Computed values

YCuMgTe₃ (space group P2₁/m), hole carriers by HSE06 with spin–orbit coupling → highest power factor over relaxation time (300 K) 4.6 ×10¹⁰ W/(m K² s), highest power factor over relaxation time (600 K) 12 ×10¹⁰ W/(m K² s), highest power factor over relaxation time (900 K) 18 ×10¹⁰ W/(m K² s)
HgIn₂S₄ thiospinel, hole carriers by HSE06 with spin–orbit coupling → highest power factor over relaxation time (300 K) 37 ×10¹⁰ W/(m K² s), highest power factor over relaxation time (600 K) 47 ×10¹⁰ W/(m K² s), highest power factor over relaxation time (900 K) 58 ×10¹⁰ W/(m K² s)
Ca₂ZrTiGe₂O₁₀ (space group P1̄), electrons as charge carriers by HSE06 with spin–orbit coupling → highest power factor over relaxation time (300 K) 6.8 ×10¹⁰ W/(m K² s), highest power factor over relaxation time (600 K) 9.6 ×10¹⁰ W/(m K² s), highest power factor over relaxation time (900 K) 11 ×10¹⁰ W/(m K² s)
Bi2(SeO3)3 (space group P21/c), electrons by hybrid DFT (HSE06) → highest power factor over relaxation time (300 K) 11 ×10¹⁰ W/(m K² s)
Cd₂Sn₂As₃P (space group C2), electrons as charge carriers by r2SCAN with spin–orbit coupling (remark: The undoped crystal's own electrons and holes change the coefficient by 10 μV/K or more up to 10¹⁸ per cm³ at 600 K and up to 10¹⁸ at 900 K, and the second set's often at heavier doping and lower temperature too. Those values hang on the gap, and on giving electrons and holes the same relaxation time. r2SCAN usually makes a gap too narrow. HSE06 gives these bands a gap of 0.50 eV) → highest power factor over relaxation time (300 K) 0.53 ×10¹⁰ W/(m K² s), highest power factor over relaxation time (600 K) 1.6 ×10¹⁰ W/(m K² s), highest power factor over relaxation time (900 K) 3.7 ×10¹⁰ W/(m K² s)
Ba₂ZrTiS₆ (space group R3̄m), electrons as charge carriers by r2SCAN with spin–orbit coupling (remark: The undoped crystal's own electrons and holes change the coefficient by 10 μV/K or more up to 10¹⁸ per cm³ at 300 K, up to 10¹⁹ at 600 K and up to 10²⁰ at 900 K, and the second set's often at heavier doping and lower temperature too. Those values hang on the gap, and on giving electrons and holes the same relaxation time. r2SCAN usually makes a gap too narrow. HSE06 gives these bands a gap of 0.64 eV) → highest power factor over relaxation time (300 K) 5.2 ×10¹⁰ W/(m K² s), highest power factor over relaxation time (600 K) 13 ×10¹⁰ W/(m K² s), highest power factor over relaxation time (900 K) 21 ×10¹⁰ W/(m K² s)
ordered Ge₀.₂₅Si₀.₇₅ (space group P4̄m2), hole carriers by r2SCAN with spin–orbit coupling (remark: The undoped crystal's own electrons and holes change the coefficient by 10 μV/K or more up to 10¹⁸ per cm³ at 600 K and up to 10¹⁹ at 900 K, and the second set's often at heavier doping and lower temperature too. Those values hang on the gap, and on giving electrons and holes the same relaxation time. r2SCAN usually makes a gap too narrow. HSE06 gives these bands a gap of 0.89 eV) → highest power factor over relaxation time (300 K) 13 ×10¹⁰ W/(m K² s), highest power factor over relaxation time (600 K) 39 ×10¹⁰ W/(m K² s), highest power factor over relaxation time (900 K) 70 ×10¹⁰ W/(m K² s)
Cu₂InGaS₄ (space group I4̄), hole carriers by HSE06 with spin–orbit coupling → highest power factor over relaxation time (300 K) 19 ×10¹⁰ W/(m K² s), highest power factor over relaxation time (600 K) 48 ×10¹⁰ W/(m K² s), highest power factor over relaxation time (900 K) 75 ×10¹⁰ W/(m K² s)
Ba₂SrS₃ (space group Immm), hole carriers by HSE06 with spin–orbit coupling → highest power factor over relaxation time (300 K) 26 ×10¹⁰ W/(m K² s), highest power factor over relaxation time (600 K) 66 ×10¹⁰ W/(m K² s), highest power factor over relaxation time (900 K) 92 ×10¹⁰ W/(m K² s)
SrGa₄O₇ (space group C2/c), hole carriers by HSE06 with spin–orbit coupling → highest power factor over relaxation time (300 K) 11 ×10¹⁰ W/(m K² s), highest power factor over relaxation time (600 K) 15 ×10¹⁰ W/(m K² s), highest power factor over relaxation time (900 K) 16 ×10¹⁰ W/(m K² s)
SrAg₂O₄ (space group I4₁/a), hole carriers by r2SCAN with spin–orbit coupling (remark: The undoped crystal's own electrons and holes change the coefficient by 10 μV/K or more up to 10¹⁹ per cm³ at 900 K, and the second set's often at heavier doping and lower temperature too. Those values hang on the gap, and on giving electrons and holes the same relaxation time. r2SCAN usually makes a gap too narrow. HSE06 gives these bands a gap of 2.47 eV; The holes are so heavy that they may hop rather than move in bands, which the calculation assumes) → highest power factor over relaxation time (300 K) 19 ×10¹⁰ W/(m K² s), highest power factor over relaxation time (600 K) 24 ×10¹⁰ W/(m K² s), highest power factor over relaxation time (900 K) 26 ×10¹⁰ W/(m K² s)
Ba₂CaWO₆ (space group I4/m), hole carriers by HSE06 with spin–orbit coupling → highest power factor over relaxation time (300 K) 33 ×10¹⁰ W/(m K² s), highest power factor over relaxation time (600 K) 48 ×10¹⁰ W/(m K² s), highest power factor over relaxation time (900 K) 53 ×10¹⁰ W/(m K² s)